Calculated properties

r2SCAN shifted to the HSE06 gap predicts that ZnS$_2$ in #205 has a direct absorption at 589 nm of 0.00 per μm and an efficiency of an ideal solar cell 0.5 μm thick by direct absorption of 2.4 %.

r2SCAN shifted to the HSE06 gap predicts that TmNiSb in F-43m has a direct absorption at 589 nm of 43 per μm and an efficiency of an ideal solar cell 0.5 μm thick by direct absorption of 3.6 %.

r2SCAN+rVV10 shifted to the HSE06 gap gives Sr$_8$ON$_4$ in #216 a direct absorption at 589 nm of 4.4 per μm and an efficiency of an ideal solar cell 0.5 μm thick by direct absorption of 23.3 %.

r2SCAN+rVV10 shifted to the HSE06 gap predicts that Fr2LiTlBr6 in Fm-3m has a direct absorption at 589 nm of 4.5 per μm and an efficiency of an ideal solar cell 0.5 μm thick by direct absorption of 20.5 %.